{"compound": "Ag3 Au1 Ti2", "space_group": "P4mm", "method": "PBEsol+DMFT", "electronic heat capacity coefficient γ [mJ/(mol K²)]": 20.778}
{"compound": "K3 La2 S6 Th1", "space_group": "C2/m", "method": "r2SCAN+rVV10", "energy above hull [meV/atom]": 30, "cohesive energy [eV/atom]": 5.11, "states at Fermi level [per eV per atom]": 0.40, "unenhanced Sommerfeld coefficient [mJ/(mol K²)]": 11.3, "density [g/cm³]": 4.06, "formation energy with spin-orbit coupling [eV/atom]": -2.109}
{"compound": "Mg4HfN4", "space_group": "Pnnm", "method": "PET-MAD, harmonic, on a structure that the potential relaxed and DFT didn't", "ratio of the lowest phonon gap's upper edge to its lower (1 if there is no gap) by a learned potential": 1, "zero-point energy by a learned potential [meV per atom]": 70.8, "vibrational entropy at 298 K by a learned potential [J/(mol K)]": 147.6}
{"compound": "BaRh6Ga12", "space_group": "R-3m", "method": "r2SCAN meta-GGA", "energy above hull [meV/atom]": 20, "cohesive energy [eV/atom]": 4.23, "states at Fermi level [per eV per atom]": 0.26, "unenhanced Sommerfeld coefficient [mJ/(mol K²)]": 11.6, "density [g/cm³]": 8.17}
{"compound": "Ba1 Pt1 Zn3", "space_group": "Pm3̄m", "method": "r2SCAN meta-GGA", "energy above hull [meV/atom]": 9, "cohesive energy [eV/atom]": 2.94, "states at Fermi level [per eV per atom]": 0.39, "unenhanced Sommerfeld coefficient [mJ/(mol K²)]": 4.65, "density [g/cm³]": 7.52, "formation energy with spin-orbit coupling [eV/atom]": -0.505}
{"compound": "Ba2 Sn1", "space_group": "Pnma", "method": "r2SCAN meta-GGA", "isochoric heat capacity (50 K) [J/(mol K)]": 52.8, "isochoric heat capacity (100 K) [J/(mol K)]": 68.1, "isochoric heat capacity (200 K) [J/(mol K)]": 72.9, "isochoric heat capacity (298 K) [J/(mol K)]": 74.1, "isochoric heat capacity (600 K) [J/(mol K)]": 74.7, "isochoric heat capacity (1000 K) [J/(mol K)]": 74.7}
{"compound": "In1 Pt2 Y1", "space_group": "Amm2", "method": "r2SCAN meta-GGA", "energy above hull [meV/atom]": 52, "cohesive energy [eV/atom]": 5.49, "states at Fermi level [per eV per atom]": 0.31, "unenhanced Sommerfeld coefficient [mJ/(mol K²)]": 2.92, "density [g/cm³]": 12.05, "formation energy with spin-orbit coupling [eV/atom]": -0.980}
{"compound": "Ru5Si", "space_group": "Cmmm", "method": "PBEsol+DMFT", "electronic heat capacity coefficient γ [mJ/(mol K²)]": 17.184}
{"compound": "Al2 Ba1 Ca1 Ga2", "space_group": "P3̄m1", "method": "r2SCAN meta-GGA", "energy above hull [meV/atom]": 33, "cohesive energy [eV/atom]": 3.27, "states at Fermi level [per eV per atom]": 0.47, "unenhanced Sommerfeld coefficient [mJ/(mol K²)]": 6.66, "density [g/cm³]": 3.86}
{"compound": "K2 Te6 Ti1 U2", "space_group": "C2/m", "method": "r2SCAN+rVV10", "energy above hull [meV/atom]": 48, "cohesive energy [eV/atom]": 4.16, "states at Fermi level [per eV per atom]": 0.32, "unenhanced Sommerfeld coefficient [mJ/(mol K²)]": 8.4, "density [g/cm³]": 5.71, "formation energy with spin-orbit coupling [eV/atom]": -1.078}
{"compound": "Co1 Mo1", "space_group": "P4/mmm", "method": "PBEsol+DMFT", "electronic heat capacity coefficient γ [mJ/(mol K²)]": 3.460}
{"compound": "In2 Ru1 Sc6", "space_group": "P6̄2m", "method": "r2SCAN meta-GGA", "energy above hull [meV/atom]": 41, "cohesive energy [eV/atom]": 4.36, "states at Fermi level [per eV per atom]": 1.06, "unenhanced Sommerfeld coefficient [mJ/(mol K²)]": 22.50, "density [g/cm³]": 4.90}